Computed values

[r²SCAN+U] trigonal MnCaSrF6 in P312: average volume of strontium atoms by Bader partitioning = 17.1 Å^3, average volume of calcium atoms by Bader partitioning = 12.2 Å^3, average volume of manganese atoms by Bader partitioning = 10.2 Å^3, average volume of fluorine atoms by Bader partitioning = 16.7 Å^3
[r²SCAN] tetragonal Au4MgLa2Si3 in P-4m2: average volume of lanthanum atoms by Bader partitioning = 21.8 Å^3, average volume of magnesium atoms by Bader partitioning = 6.0 Å^3, average volume of gold atoms by Bader partitioning = 25.7 Å^3, average volume of silicon atoms by Bader partitioning = 16.7 Å^3
[r²SCAN] cubic RhWTaTi in F-43m: average volume of titanium atoms by Bader partitioning = 9.5 Å^3, average volume of tantalum atoms by Bader partitioning = 14.3 Å^3, average volume of tungsten atoms by Bader partitioning = 20.0 Å^3, average volume of rhodium atoms by Bader partitioning = 19.1 Å^3
[r²SCAN] hexagonal yttrium monoselenide in P63/mmc: average volume of yttrium atoms by Bader partitioning = 16.3 Å^3, average volume of selenium atoms by Bader partitioning = 31.9 Å^3
[r²SCAN+rVV10] monoclinic NpPb2Cs3Se6 in C2/m: average volume of cesium atoms by Bader partitioning = 38.1 Å^3, average volume of lead atoms by Bader partitioning = 25.9 Å^3, average volume of neptunium atoms by Bader partitioning = 20.4 Å^3, average volume of selenium atoms by Bader partitioning = 36.7 Å^3
[r²SCAN] orthorhombic Sn2CaO4 in Imma: average volume of calcium atoms by Bader partitioning = 12.2 Å^3, average volume of tin atoms by Bader partitioning = 17.0 Å^3, average volume of oxygen atoms by Bader partitioning = 15.3 Å^3
[r²SCAN] ErNiGa4 in Cmcm: average volume of erbium atoms by Bader partitioning = 15.9 Å^3, average volume of nickel atoms by Bader partitioning = 14.4 Å^3, average volume of gallium atoms by Bader partitioning = 17.2 Å^3
[r²SCAN+rVV10] tetragonal InY5Se4 in I4/m: average volume of yttrium atoms by Bader partitioning = 16.4 Å^3, average volume of indium atoms by Bader partitioning = 38.5 Å^3, average volume of selenium atoms by Bader partitioning = 32.2 Å^3
[r²SCAN] Y2RhSb in P21/m: average volume of yttrium atoms by Bader partitioning = 16.5 Å^3, average volume of rhodium atoms by Bader partitioning = 29.7 Å^3, average volume of antimony atoms by Bader partitioning = 35.5 Å^3
[r²SCAN] tetragonal Fe2Mo2Y in I4/mmm: average volume of yttrium atoms by Bader partitioning = 15.1 Å^3, average volume of molybdenum atoms by Bader partitioning = 17.9 Å^3, average volume of iron atoms by Bader partitioning = 16.8 Å^3
[r²SCAN+rVV10] monoclinic YBa2S3 in C2/m: average volume of barium atoms by Bader partitioning = 27.2 Å^3, average volume of yttrium atoms by Bader partitioning = 15.8 Å^3, average volume of sulfur atoms by Bader partitioning = 32.0 Å^3
[r²SCAN] Rh2SnGe in Pmmn: average volume of rhodium atoms by Bader partitioning = 18.0 Å^3, average volume of tin atoms by Bader partitioning = 19.0 Å^3, average volume of germanium atoms by Bader partitioning = 13.7 Å^3